r²SCAN predicts that Sr₂CaSi₂ in No. 71 has a field gradient Vzz (Sr) of 2.42 ×10²¹ V/m², a field gradient's asymmetry (Sr) of 0.89, a quadrupole coupling size (Sr) of 17.9 MHz, a highest NQR line (Sr) of 2.78 MHz, a field gradient Vzz (Ca) of 7.55 ×10²¹ V/m² and a field gradient's asymmetry (Ca) of 0.15. r²SCAN gives RhAl₈ in No. 139 a mean Bader basin volume (Rh) of 27.4 Å³ and a mean Bader basin volume (Al) of 13.8 Å³.